With GGA-PBEsol, we obtain for Sn2Ni4Sr (I4/mcm, No. 140) a total magnetic moment of 0.00 μB per formula unit. With GGA-PBE, we obtain for Mg8Fe4B (Fd-3m) (remark: another spin order may be lower) a total magnetic moment of 7.94 μB per formula unit. Calculations on Zr3BN5 (Pmmm) with r²SCAN yield a total spin moment per formula unit of 0.00 μB. With PBEsol+U+D4, we obtain for PuNa2Cl6 (C2/m, No. 12) (remark: another spin order may be lower) a M_tot per f.u. of 4.00 μ_B. Calculations on calcium hydride (CaH2) (Fm-3m, No. 225) with r²SCAN yield a total magnetic moment of 0.00 μB per formula unit. With r²SCAN, we obtain for Os3Fe6ScY2B6 (R-3m, No. 166) a total magnetic moment of 0.00 μB per formula unit. Calculations on WMnN2 (Pbcm, No. 57) with r²SCAN yield a net moment of 0.00 μB/formula unit. Calculations on SnCo4Zr (F-43m, No. 216) with r²SCAN yield a total spin moment of 6.03 μB per formula unit. Calculations on brown phase CuNd2BaO5 with BLYP (remark: in its own antiferromagnetic order; 4f moments left out) yield a net magnetic moment of 0.00 μB per formula unit. With r²SCAN+D4, we obtain for AgLiS (R-3m, No. 166) a magnetic moment per formula unit of 0.00 μB. With r²SCAN, we obtain for Mo2TaN4 (P-3m1, No. 164) a net moment of 0.00 μB/formula unit. With r²SCAN+rVV10, we obtain for Cd6Hg26PbSe32 (P-43m, No. 215) a net moment of 0.00 μB/formula unit.